Calculations on N on the Se site (N_Se) in B6BrCs3H12Se4 (P6_3mc) (on the 6c site with fractional coordinates (0.23, 0.77, 0.6)) with DD-RSH-CAM yield an E(+/0) - E_VBM of 0.98 eV, an E_CBM - E(+/0) of 6.15 eV, an E(0/-) - E_VBM of 3.40 eV and an E_CBM - E(0/-) of 3.73 eV.
Calculations on PSe2 (C2/m) with r2SCAN+rVV10 yield a V/N of 23.6 Å3/atom.
Calculations on the (001) surface of Li2Tm3Ge3 (Cmcm) (ending in Ge over Li) with r2SCAN yield a vacuum work function of 4.71 eV.
Calculations on GeH3K (Pnma) with r2SCAN yield a V/N of 16.6 Å3/atom.
With the study of a defect (r2SCAN, against HSE06's band edges), we obtain for Ag at an interstitial site (Ag_i) in B4C (Cm) a defect formation enthalpy at mid-gap EF under the growth conditions most favourable to the defect of 7.70 eV and a ΔEf of the interstitial (EF at mid-gap, μ of the pure element) of 7.70 eV.
With r2SCAN+rVV10, we obtain for 2H-WS2 (P63/mmc) an average volume of tungsten atoms by Bader partitioning of 12.7 Å^3 and an average volume of sulfur atoms by Bader partitioning of 21.2 Å^3.
With r2SCAN with HSE06 band edges, we obtain for W on the Ta site (W_Ta) in Ta2Ni3S8 (tantalum nickel sulfide) (Pbam) (defect formation energy minimized over growth conditions) (remark: further charges may be stable) a formation energy with the Fermi level at midgap of 0.28 eV.
With r2SCAN+rVV10, we obtain for C20H8F10O4 (P-1) an effective hole mass 10° away from the [110] direction of 1.4 mₑ and an effective hole mass 3° away from the [1−10] direction of 8.6 mₑ.
With PBEsol, we obtain for HfGaS (P4/nmm) (remark: without LO-TO splitting) a highest phonon wavenumber at q = 0 (without LO–TO splitting) of 316 1/cm.
With r2SCAN, we obtain for monazite-type BiO4P (P2_1/c) an average on-site harmonic force constant for bismuth of 149 N/m, an average on-site harmonic force constant for phosphorus of 954 N/m and an average on-site harmonic force constant for oxygen of 311 N/m.
Calculations on BaO2Se2SrZn2 (P3m1) with r2SCAN yield a Vzz(Ba) of 9.87 ×10²¹ V/m², an EFG asymmetry (Ba) of 0.00, an unsigned quadrupole coupling constant (QCC) of Ba of 56.3 MHz, a highest-frequency Ba NQR line of 28.2 MHz, a Vzz(Sr) of 9.81 ×10²¹ V/m² and an EFG asymmetry (Sr) of 0.00.
Calculations on holes in MgAl2Te3Se (P1) with HSE06 with spin–orbit coupling yield a thermopower S with 1e+18 carriers/cm³ at 300 K of 507 μV/K, a thermopower S with 1e+19 carriers/cm³ at 300 K of 314 μV/K, a thermopower S with 1e+20 carriers/cm³ at 300 K of 160 μV/K and a thermopower S with 1e+21 carriers/cm³ at 300 K of 77 μV/K.
Calculations on B2Li3O6Sc (P2_1/c) (at a temperature of 300 K) with r2SCAN yield a κ_lat of 5.5 W/m·K, an isotope-pure lattice thermal conductivity (LTC) of 5.6 W/m·K, a phonon thermal conductivity κph in grains of size 100 nm of 4.0 W/m·K, a lattice contribution to the thermal diffusivity of 2.0 mm²/s, a constant-volume heat capacity of 2.77 MJ/(m³ K) and a heat-capacity-weighted mean anharmonic linewidth relative to frequency (%) of 2.8.
With HSEsol, we obtain for ordered Hg0.4Cd0.6S (R3m) (same cell size and shape as Hg2Zn3S5) a calculated minimum direct energy gap of 1.434 eV.
With r2SCAN shifted to the HSE06 gap, we obtain for KSr2BiF8 (potassium strontium bismuth fluoride) (I4/mmm) an energy at which direct absorption first reaches 1 per micrometre of 7.14 eV, a calculated excess of the optical onset over the energy gap of 0.08 eV, an energy at which direct absorption first reaches 10 per micrometre of 7.19 eV, a 589 nm absorption coefficient due to k-conserving transitions of 0.00 per μm and an ideal solar cell efficiency η (thickness L = 0.5 μm, direct absorption) of 0.0 %.
With LDA+SOC, we obtain for FrBiN2 (Fd-3m) (on the lattice of FrNbN2) a calculated VBM–CBM gap of 0.00 eV.
With HSE06 with spin–orbit coupling, we obtain for conduction-band electrons in Cu2ScInO4 (copper scandium indium oxide) (P-3m1) a thermopower S with 1e+18 carriers/cm³ at 900 K of -561 μV/K, a thermopower S with 1e+19 carriers/cm³ at 900 K of -364 μV/K and a thermopower S with 1e+20 carriers/cm³ at 900 K of -175 μV/K.
With r2SCAN, we obtain for La2UPuN6 (P21/c) a nearest-neighbour bond length d(Pu–N) of 1.94 Å, a nearest-neighbour bond length d(U–N) of 2.08 Å and a nearest-neighbour bond length d(La–N) of 2.46 Å.
With PET-MAD-S 1.6 (machine-learned potential), we obtain for Ba2SnTe5 (barium tin telluride) (Cm) a GH of 12.42 GPa, a Hill-averaged Young's modulus of 31.64 GPa, a ν_VRH of 0.273, a longitudinal wave velocity of the polycrystalline aggregate of 2.706 km/s, a polycrystalline transverse sound velocity of 1.512 km/s and an elastic Debye temperature θD of 147.3 K.
With r2SCAN, we obtain for a neutral Ca vacancy in CaRhSn2 (Cmcm) (Ca-rich) a formation energy before geometry optimization of 2.77 eV and a ΔM_net of 0.0 Bohr magnetons.
Calculations on MgIr4Sn6 (I-42m) with r2SCAN yield a Vzz(Mg) of 1.75 ×10²¹ V/m², an EFG asymmetry (Mg) of 0.00, an unsigned quadrupole coupling constant (QCC) of Mg of 8.44 MHz and a highest-frequency Mg NQR line of 2.53 MHz.
With DD-RSH-CAM, we obtain for a vacant Ba site (Va_Ba) in BaMgO8Si2Sr2 (P-3m1) (remark: further charges may be stable) an E(-/2-) - E_VBM of 2.33 eV and an E_CBM - E(-/2-) of 6.22 eV.
Calculations on Mg on the Ac site (Mg_Ac) in AcBi3S6 (actinium bismuth sulfide) (P2_1/m) with r2SCAN+rVV10 with HSE06 band edges yield a ZPL (e⁻ capture at q = 0) of 1.75 eV, a relaxation energy E_rel (electron capture, initial charge 0) of 0.71 eV, a mean energy of the phonons coupled to electron capture by a center of charge 0 of 22 meV, a classical ΔEb for nonradiative electron capture at charge 0 of 0.38 eV, a free-to-bound emission peak (radiative electron capture, initial q = 0) of 1.04 eV and an emission FWHM at 300 K for electron capture in charge state 0 of 0.47 eV.
Calculations on C11H16Cl2HgN4 (P-1) with r2SCAN+rVV10 yield a 2p orbital population per C atom (occupied states) of 2.9, a DOS-weighted average of E − E_VBM over occupied C 2p states of -4.41 eV, a 3p orbital population per Cl atom (occupied states) of 5.6 and a DOS-weighted average of E − E_VBM over occupied Cl 3p states of -1.25 eV.
Calculations on Ca2AsI (R3m) with MS2 yield a calculated minimum direct energy gap of 2.176 eV.
With r2SCAN, we obtain for La2RhZn3Ge4 (lanthanum rhodium zinc germanide) (P-4m2) a V/N of 19.4 Å3/atom.
Calculations on Al2Co2IrMn2Ni (P-4m2) with r2SCAN yield an unsigned quadrupole coupling constant (QCC) of Ni of 0.218 MHz, a highest-frequency Ni NQR line of 0.109 MHz, a Vzz(Al) of 0.90 ×10²¹ V/m², an EFG asymmetry (Al) of 0.77, an unsigned quadrupole coupling constant (QCC) of Al of 3.20 MHz and a highest-frequency Al NQR line of 0.879 MHz.
With r2SCAN+rVV10, we obtain for MgHgCd2Se4 (I-42m) a vibrational contribution to the free energy at 50 K of 23 meV/atom, a vibrational contribution to the free energy at 100 K of 16 meV/atom, a vibrational contribution to the free energy at 200 K of -11 meV/atom, a vibrational contribution to the free energy at 298 K of -50 meV/atom, a vibrational contribution to the free energy at 600 K of -211 meV/atom and a vibrational contribution to the free energy at 1000 K of -485 meV/atom.
Calculations on the Mg-Zr-Pd-Ga compound MgZrPdGa (F-43m) with PET-OMat-S (machine-learned potential) yield an E_form of -0.56 eV per atom.
Calculations on AsTe3V3 (P6_3/m) (at a temperature of 300 K) with r2SCAN yield a wavenumber below which vibrational modes carry 50% of the heat current of 36 1/cm and a wavenumber below which vibrational modes carry 90% of the heat current of 100 1/cm.
With r2SCAN+rVV10, we obtain for CdIn2SnBr6 (cadmium indium tin bromide) (P4mm) a Vzz(Cd) of -0.87 ×10²¹ V/m², an EFG asymmetry (Cd) of 0.00, a Vzz(In) of 0.41 ×10²¹ V/m², an EFG asymmetry (In) of 0.76, an unsigned quadrupole coupling constant (QCC) of In of 7.64 MHz and a highest-frequency In NQR line of 1.21 MHz.
With rVV10, we obtain for a two-dimensional structure of ordered PtSe1.5Te0.5 (P2/m) (2-layer stack) a near-Fermi-level density of states (DOS, window half-width ≈ 0.2 eV) of 0.276 states/eV per atom.